formula  space group  theory  remark  result  lab value
Re2N  P63/mmc  r2SCAN  -  formation energy relative to the convex hull 41 meV per atom; E_coh 6.68 eV atom⁻¹; DOS at the Fermi level 0.33 per eV per atom; band value of the electronic specific heat coefficient 2.37 mJ/(mol K²); ρ_calc 18.74 g/cc; E_form (SOC) -0.005 eV atom⁻¹  Re2N (phase not stated): formation enthalpy 1 kcal/mol (298 K)
Hf6FeRu5  Immm  r2SCAN  -  formation energy relative to the convex hull 18 meV per atom; E_coh 6.93 eV atom⁻¹; DOS at the Fermi level 0.21 per eV per atom; band value of the electronic specific heat coefficient 5.9 mJ/(mol K²); ρ_calc 13.56 g/cc; E_form (SOC) -0.744 eV atom⁻¹  -
La6PtZn5  Cmmm  r2SCAN  -  formation energy relative to the convex hull 26 meV per atom; E_coh 3.52 eV atom⁻¹; DOS at the Fermi level 0.76 per eV per atom; band value of the electronic specific heat coefficient 21.4 mJ/(mol K²); ρ_calc 7.19 g/cc; E_form (SOC) -0.466 eV atom⁻¹  -
SrMgZn2Ga2  P-3m1  r2SCAN  -  formation energy relative to the convex hull 41 meV per atom; E_coh 2.36 eV atom⁻¹; DOS at the Fermi level 0.31 per eV per atom; band value of the electronic specific heat coefficient 4.44 mJ/(mol K²); ρ_calc 5.13 g/cc  -
VMoN2  P-3m1  PBEsol+DMFT  -  coefficient of the T-linear term in the electronic heat capacity 6.724 mJ/(mol K²)  -
amorphous Si:H (12 at.% H, 2.099 g/cm3)  -  r2SCAN+rVV10  a learned potential made the glass  S_vib(300 K) 2.31 k_B per atom; energy of zero-point motion 75.3 meV per atom  -
Ca4Fe4P4C3N  I4mm  PBEsol+DMFT  -  coefficient of the T-linear term in the electronic heat capacity 89.76 mJ/(mol K²)  -
RuAl2  Fm-3m  PBEsol+DMFT  -  coefficient of the T-linear term in the electronic heat capacity 3.285 mJ/(mol K²)  -